Positive charge carriers (holes) in As1 Ba3 N1 (C2/m) was studied in HSE06+SOC, where its peak thermoelectric power factor per relaxation time at 300 K for a thermopower magnitude of 100 μV/K or more equals 2.3 ×10¹⁰ W/(m K² s) and its peak thermoelectric power factor per relaxation time at 600 K for a thermopower magnitude of 100 μV/K or more equals 14 ×10¹⁰ W/(m K² s).
Positive charge carriers (holes) in lanthanum gallate (I4/mcm) was studied in HSE06+SOC, where its maximum power factor per unit relaxation time (PF/τ) at 300 K equals 48 ×10¹⁰ W/(m K² s), its maximum power factor per unit relaxation time (PF/τ) at 600 K equals 78 ×10¹⁰ W/(m K² s) and its maximum power factor per unit relaxation time (PF/τ) at 900 K equals 92 ×10¹⁰ W/(m K² s).
Within r2SCAN+SOC, electron transport in Ca1 Ge2 Hf1 O7 (C2) is found to have a maximum power factor per unit relaxation time (PF/τ) at 300 K of 2.8 ×10¹⁰ W/(m K² s), a maximum power factor per unit relaxation time (PF/τ) at 600 K of 7.6 ×10¹⁰ W/(m K² s) and a maximum power factor per unit relaxation time (PF/τ) at 900 K of 13 ×10¹⁰ W/(m K² s).
Within r2SCAN+SOC, electron transport in Ba3 In1 O6 Rh1 (R-3c) is found to have a maximum power factor per unit relaxation time (PF/τ) at 300 K of 2.7 ×10¹⁰ W/(m K² s), a maximum power factor per unit relaxation time (PF/τ) at 600 K of 5.9 ×10¹⁰ W/(m K² s) and a maximum power factor per unit relaxation time (PF/τ) at 900 K of 9.6 ×10¹⁰ W/(m K² s).
Within r2SCAN+SOC, positive charge carriers (holes) in Cs2 Er1 F6 Na1 (Fm-3m) (remark: The holes are so heavy that they may hop rather than move in bands, which the calculation assumes) is found to have a maximum power factor per unit relaxation time (PF/τ) at 300 K of 15 ×10¹⁰ W/(m K² s), a maximum power factor per unit relaxation time (PF/τ) at 600 K of 17 ×10¹⁰ W/(m K² s) and a maximum power factor per unit relaxation time (PF/τ) at 900 K of 16 ×10¹⁰ W/(m K² s).
Positive charge carriers (holes) in magnesium trifluoromethanesulfonate (R-3) was studied in r2SCAN+SOC (remark: The holes are so heavy that they may hop rather than move in bands, which the calculation assumes), where its maximum power factor per unit relaxation time (PF/τ) at 300 K equals 14 ×10¹⁰ W/(m K² s), its maximum power factor per unit relaxation time (PF/τ) at 600 K equals 15 ×10¹⁰ W/(m K² s) and its maximum power factor per unit relaxation time (PF/τ) at 900 K equals 14 ×10¹⁰ W/(m K² s).
Within HSE, electron transport in Er1 Na1 S2 (R-3m) is found to have a maximum power factor per unit relaxation time (PF/τ) at 300 K of 12 ×10¹⁰ W/(m K² s), a maximum power factor per unit relaxation time (PF/τ) at 600 K of 34 ×10¹⁰ W/(m K² s) and a maximum power factor per unit relaxation time (PF/τ) at 900 K of 62 ×10¹⁰ W/(m K² s).
Positive charge carriers (holes) in Ho1 Na1 Se2 (R-3m) was studied in r2SCAN+SOC, where its maximum power factor per unit relaxation time (PF/τ) at 300 K equals 6.3 ×10¹⁰ W/(m K² s), its maximum power factor per unit relaxation time (PF/τ) at 600 K equals 18 ×10¹⁰ W/(m K² s) and its maximum power factor per unit relaxation time (PF/τ) at 900 K equals 32 ×10¹⁰ W/(m K² s).
Positive charge carriers (holes) in scheelite yttrium lithium fluoride was studied in r2SCAN+SOC (remark: The holes are so heavy that they may hop rather than move in bands, which the calculation assumes), where its maximum power factor per unit relaxation time (PF/τ) at 300 K equals 17 ×10¹⁰ W/(m K² s), its maximum power factor per unit relaxation time (PF/τ) at 600 K equals 17 ×10¹⁰ W/(m K² s) and its maximum power factor per unit relaxation time (PF/τ) at 900 K equals 16 ×10¹⁰ W/(m K² s).
Positive charge carriers (holes) in Ba1 Sr1 Te4 (P4/nbm) was studied in HSE06+SOC, where its maximum power factor per unit relaxation time (PF/τ) at 300 K equals 3.7 ×10¹⁰ W/(m K² s), its maximum power factor per unit relaxation time (PF/τ) at 600 K equals 10 ×10¹⁰ W/(m K² s) and its maximum power factor per unit relaxation time (PF/τ) at 900 K equals 18 ×10¹⁰ W/(m K² s).
Positive charge carriers (holes) in magnesium heptaboride (Imma) was studied in HSE06+SOC, where its maximum power factor per unit relaxation time (PF/τ) at 300 K equals 20 ×10¹⁰ W/(m K² s), its maximum power factor per unit relaxation time (PF/τ) at 600 K equals 37 ×10¹⁰ W/(m K² s) and its maximum power factor per unit relaxation time (PF/τ) at 900 K equals 51 ×10¹⁰ W/(m K² s).
Within r2SCAN+SOC, holes in half-Heusler LiInGe (F-43m) (remark: The undoped crystal's own electrons and holes change the coefficient by 10 μV/K or more up to 10¹⁸ per cm³ at 300 K, up to 10¹⁹ at 600 K and up to 10²⁰ at 900 K, and the second set's often at heavier doping and lower temperature too. Those values, of which some even have their sign reversed, hang on the gap, and on giving electrons and holes the same relaxation time. r2SCAN can close a real gap) is found to have a maximum power factor per unit relaxation time (PF/τ) at 300 K of 8.5 ×10¹⁰ W/(m K² s), a maximum power factor per unit relaxation time (PF/τ) at 600 K of 28 ×10¹⁰ W/(m K² s) and a maximum power factor per unit relaxation time (PF/τ) at 900 K of 52 ×10¹⁰ W/(m K² s).
Within HSE06+SOC, positive charge carriers (holes) in half-Heusler ScNiSb is found to have a peak thermoelectric power factor per relaxation time at 300 K for a thermopower magnitude of 100 μV/K or more of 6.8 ×10¹⁰ W/(m K² s).
Positive charge carriers (holes) in Ba2 Mo1 O6 Sr1 (I4/m) was studied in r2SCAN+SOC (remark: The holes are so heavy that they may hop rather than move in bands, which the calculation assumes), where its maximum power factor per unit relaxation time (PF/τ) at 300 K equals 21 ×10¹⁰ W/(m K² s), its maximum power factor per unit relaxation time (PF/τ) at 600 K equals 23 ×10¹⁰ W/(m K² s) and its maximum power factor per unit relaxation time (PF/τ) at 900 K equals 26 ×10¹⁰ W/(m K² s).
Electrons in Hg2SnSiP4 (I-4) was studied in HSE06+SOC, where its maximum power factor per unit relaxation time (PF/τ) at 300 K equals 3.5 ×10¹⁰ W/(m K² s), its maximum power factor per unit relaxation time (PF/τ) at 600 K equals 14 ×10¹⁰ W/(m K² s) and its maximum power factor per unit relaxation time (PF/τ) at 900 K equals 30 ×10¹⁰ W/(m K² s).
Within HSE06+SOC, positive charge carriers (holes) in B4 La2 O9 (P-1) (remark: The holes are so heavy that they may hop rather than move in bands, which the calculation assumes) is found to have a maximum power factor per unit relaxation time (PF/τ) at 300 K of 6.7 ×10¹⁰ W/(m K² s), a maximum power factor per unit relaxation time (PF/τ) at 600 K of 7.1 ×10¹⁰ W/(m K² s) and a maximum power factor per unit relaxation time (PF/τ) at 900 K of 8.3 ×10¹⁰ W/(m K² s).
Electron transport in Se2 Tl1 Tm1 (R-3m) was studied in r2SCAN+SOC, where its maximum power factor per unit relaxation time (PF/τ) at 300 K equals 16 ×10¹⁰ W/(m K² s), its maximum power factor per unit relaxation time (PF/τ) at 600 K equals 41 ×10¹⁰ W/(m K² s) and its maximum power factor per unit relaxation time (PF/τ) at 900 K equals 73 ×10¹⁰ W/(m K² s).
Within r2SCAN+SOC, positive charge carriers (holes) in As3 Cu1 Sn2 (Cc) (remark: The undoped crystal's own electrons and holes change the coefficient by 10 μV/K or more up to 10¹⁹ per cm³ at 300 K, up to 10²⁰ at 600 K and up to 10²⁰ at 900 K, and the second set's often at heavier doping and lower temperature too. Those values, of which some even have their sign reversed, hang on the overlap, and on giving electrons and holes the same relaxation time. r2SCAN can close a real gap) is found to have a maximum power factor per unit relaxation time (PF/τ) at 300 K of 7.7 ×10¹⁰ W/(m K² s), a maximum power factor per unit relaxation time (PF/τ) at 600 K of 26 ×10¹⁰ W/(m K² s) and a maximum power factor per unit relaxation time (PF/τ) at 900 K of 44 ×10¹⁰ W/(m K² s).
Electron transport in Ba1 O11 P2 Ta2 (R-3m) was studied in HSE06+SOC, where its maximum power factor per unit relaxation time (PF/τ) at 300 K equals 11 ×10¹⁰ W/(m K² s), its maximum power factor per unit relaxation time (PF/τ) at 600 K equals 33 ×10¹⁰ W/(m K² s) and its maximum power factor per unit relaxation time (PF/τ) at 900 K equals 53 ×10¹⁰ W/(m K² s).
Within HSE06+SOC, positive charge carriers (holes) in Al2 Mg1 Te4 (I-4) is found to have a maximum power factor per unit relaxation time (PF/τ) at 300 K of 8.7 ×10¹⁰ W/(m K² s), a maximum power factor per unit relaxation time (PF/τ) at 600 K of 24 ×10¹⁰ W/(m K² s) and a maximum power factor per unit relaxation time (PF/τ) at 900 K of 37 ×10¹⁰ W/(m K² s).
Positive charge carriers (holes) in Al3 Cs2 F12 K1 (R-3m) was studied in HSE06+SOC (remark: The holes are so heavy that they may hop rather than move in bands, which the calculation assumes), where its maximum power factor per unit relaxation time (PF/τ) at 300 K equals 11 ×10¹⁰ W/(m K² s), its maximum power factor per unit relaxation time (PF/τ) at 600 K equals 10 ×10¹⁰ W/(m K² s) and its maximum power factor per unit relaxation time (PF/τ) at 900 K equals 10 ×10¹⁰ W/(m K² s).
Within r2SCAN+SOC, electrons in Ag3(NO3)2(N3) (Cmc21) is found to have a maximum power factor per unit relaxation time (PF/τ) at 300 K of 11 ×10¹⁰ W/(m K² s), a maximum power factor per unit relaxation time (PF/τ) at 600 K of 23 ×10¹⁰ W/(m K² s) and a maximum power factor per unit relaxation time (PF/τ) at 900 K of 25 ×10¹⁰ W/(m K² s).
Holes in M'-YTaO4 (P2/c) was studied in r2SCAN+SOC, where its maximum power factor per unit relaxation time (PF/τ) at 300 K equals 7.2 ×10¹⁰ W/(m K² s), its maximum power factor per unit relaxation time (PF/τ) at 600 K equals 22 ×10¹⁰ W/(m K² s) and its maximum power factor per unit relaxation time (PF/τ) at 900 K equals 34 ×10¹⁰ W/(m K² s).
Within r2SCAN+SOC, electron transport in Al2 S6 Zn3 (R3) is found to have a maximum power factor per unit relaxation time (PF/τ) at 300 K of 12 ×10¹⁰ W/(m K² s), a maximum power factor per unit relaxation time (PF/τ) at 600 K of 32 ×10¹⁰ W/(m K² s) and a maximum power factor per unit relaxation time (PF/τ) at 900 K of 48 ×10¹⁰ W/(m K² s).